Calculated properties

r²SCAN gives GdNiZn (P-62m) an electric field gradient V_zz at Gd of 4.36 ×10²¹ V/m², a η_Q(Gd) of 0.10, an absolute value of the nuclear quadrupole coupling constant of gadolinium of 134 MHz, a highest zero-field quadrupole resonance frequency of the Gd nuclei of 67.1 MHz, an electric field gradient V_zz at Zn of 1.74 ×10²¹ V/m² and a η_Q(Zn) of 0.92.
r2SCAN+rVV10 predicts that BiOF (#62) has an electric field gradient V_zz at Bi of 39.0 ×10²¹ V/m², a η_Q(Bi) of 0.84, an absolute value of the nuclear quadrupole coupling constant of bismuth of 398 MHz, a highest zero-field quadrupole resonance frequency of the Bi nuclei of 62.4 MHz, an electric field gradient V_zz at O of -4.08 ×10²¹ V/m² and a η_Q(O) of 0.03.
r²SCAN predicts that MnRhIr2 (I-4m2) has an electric field gradient V_zz at Mn of -0.34 ×10²¹ V/m², a η_Q(Mn) of 0.00, an absolute value of the nuclear quadrupole coupling constant of manganese of 2.74 MHz, a highest zero-field quadrupole resonance frequency of the Mn nuclei of 0.821 MHz, an electric field gradient V_zz at Rh of 2.09 ×10²¹ V/m² and a η_Q(Rh) of 0.00.
r2SCAN+rVV10 predicts that Cs3Pb2PaSe6 (C2/m) has an electric field gradient V_zz at Pb of -2.42 ×10²¹ V/m², a η_Q(Pb) of 0.73, an electric field gradient V_zz at Pa of 8.96 ×10²¹ V/m² and a η_Q(Pa) of 0.28.
r²SCAN gives NaNd(SO4)2·H2O (P3121) an electric field gradient V_zz at Na of -0.83 ×10²¹ V/m², a η_Q(Na) of 0.38, an absolute value of the nuclear quadrupole coupling constant of sodium of 2.08 MHz, a highest zero-field quadrupole resonance frequency of the Na nuclei of 1.06 MHz, an electric field gradient V_zz at H of 4.16 ×10²¹ V/m² and a η_Q(H) of 0.12.
r2SCAN+rVV10 gives CdYCsI6 (#149) an electric field gradient V_zz at Cs of -3.97 ×10²¹ V/m², a η_Q(Cs) of 0.00, an absolute value of the nuclear quadrupole coupling constant of cesium of 0.329 MHz, a highest zero-field quadrupole resonance frequency of the Cs nuclei of 0.071 MHz, an electric field gradient V_zz at Y of -0.187 ×10²¹ V/m² and a η_Q(Y) of 0.00.
r2SCAN+rVV10 predicts that C20H10CoN12 (#2) has an electric field gradient V_zz at Co of -12.3 ×10²¹ V/m², a η_Q(Co) of 0.39, an absolute value of the nuclear quadrupole coupling constant of cobalt of 125 MHz and a highest zero-field quadrupole resonance frequency of the Co nuclei of 26.3 MHz.
r²SCAN gives TcAl6 (Cmcm) an electric field gradient V_zz at Tc of -0.91 ×10²¹ V/m², a η_Q(Tc) of 0.27, an absolute value of the nuclear quadrupole coupling constant of technetium of 2.85 MHz and a highest zero-field quadrupole resonance frequency of the Tc nuclei of 0.472 MHz.
r2SCAN+rVV10 predicts that NaAg2Br2Cl (Cmc21) has an electric field gradient V_zz at Br of -10.1 ×10²¹ V/m², a η_Q(Br) of 0.29, an absolute value of the nuclear quadrupole coupling constant of bromine of 75.4 MHz, a highest zero-field quadrupole resonance frequency of the Br nuclei of 38.2 MHz, an electric field gradient V_zz at Cl of 4.46 ×10²¹ V/m² and a η_Q(Cl) of 0.96.
r2SCAN+rVV10 predicts that PdIrBa6 (#12) has an electric field gradient V_zz at Pd of 1.84 ×10²¹ V/m², a η_Q(Pd) of 0.48, an absolute value of the nuclear quadrupole coupling constant of palladium of 29.3 MHz and a highest zero-field quadrupole resonance frequency of the Pd nuclei of 8.45 MHz.
r²SCAN gives Ni9Hf2La (#166) an electric field gradient V_zz at La of 3.61 ×10²¹ V/m², a η_Q(La) of 0.00, an absolute value of the nuclear quadrupole coupling constant of lanthanum of 18.0 MHz, a highest zero-field quadrupole resonance frequency of the La nuclei of 3.85 MHz, an electric field gradient V_zz at Hf of 7.61 ×10²¹ V/m² and a η_Q(Hf) of 0.00.
r²SCAN gives KAsO3 (P212121) an electric field gradient V_zz at K of -1.36 ×10²¹ V/m², a η_Q(K) of 0.71, an absolute value of the nuclear quadrupole coupling constant of potassium of 1.98 MHz, a highest zero-field quadrupole resonance frequency of the K nuclei of 1.07 MHz, an electric field gradient V_zz at As of -20.0 ×10²¹ V/m² and a η_Q(As) of 0.57.